Calculated properties

r2SCAN predicts that RaPd₂As (P4/nmm) has a volume of the conventional unit cell of 203.3 Å³ and a number of formula units Z of 2.
PBEsol predicts that AgBC₄P₂N₂ (Cmm2) has a volume of the conventional unit cell (20 atoms) of 438.7 Å³ and a volume per atom of 21.93 Å³.
optB86b-vdW predicts that PdAu₂In (P4/mmm) has a volume of the conventional unit cell (Z = 1) of 69.95 Å³.
rev-vdW-DF2 predicts that SnC (P-6m2) has a volume of the conventional unit cell of 75.59 Å³, a number of atoms in the cell of 4 and a volume per atom of 18.90 Å³.
WC gives HfTi₄W (Cmmm) a volume of the conventional unit cell of 208.3 Å³ and a number of formula units Z of 2.
r2SCAN predicts that GeZrO3 (P4mm) has a volume of the conventional unit cell (Z = 1) of 70.19 Å³ and a volume per atom of 14.04 Å³.
PET-OMAD-S (machine-learned potential) predicts that Mg2AgAuSb2 (P-4m2) has a volume of the conventional unit cell of 135.1 Å³ and a number of formula units Z of 1.
r2SCAN predicts that Ba₄Sr₂Y₃Sb₃O₁₈ (P1) has a volume of the conventional unit cell of 442.2 Å³ and a number of formula units Z of 1.